Computed values

r²SCAN run on Ag2Zn3O4 [P1, #1] finished: theoretical density = 6.55 g cm⁻³, energy above the convex hull of competing phases = 82 meV/atom, cohesive energy (E_coh) = 3.45 eV/atom
r²SCAN run on Cd3Te2S [P3m1, #156] finished: formation energy per atom = -0.60 eV/atom
r²SCAN run on YSiBO5 [P3121, #152] finished: oxygen 2p occupation number per atom = 5.0, occupied O 2p band center relative to the valence band maximum = -3.48 eV
OFR2 run on WPt5 [P-62m, #189], P = 6 GPa finished: cell volume per atom = 14.8 Å3/atom
PBEsol + SOC run on ScZnSn [P63/mmc] finished: superconducting transition temperature for μ* = 0.10 = 0.00 K, superconducting transition temperature for μ* = 0.16 = 0.00 K
r²SCAN run on Y4NiPt3 [Pm] finished: single-crystal elastic constant C44 = 40.4 GPa, single-crystal elastic constant C55 = 33.3 GPa, single-crystal elastic constant C66 = 44.6 GPa, single-crystal elastic constant C15 = -3.9 GPa, single-crystal elastic constant C25 = 0.0 GPa, single-crystal elastic constant C35 = 2.6 GPa
r²SCAN run on LiYb(CO3)2 [C2/c, #15] finished: ⟨V_Bader⟩(Li) = 3.0 Å³, ⟨V_Bader⟩(Yb) = 12.1 Å³, ⟨V_Bader⟩(C) = 3.0 Å³, ⟨V_Bader⟩(O) = 13.3 Å³
r²SCAN run on thiogallate-type cadmium aluminum sulfide finished: formation energy per atom = -1.17 eV/atom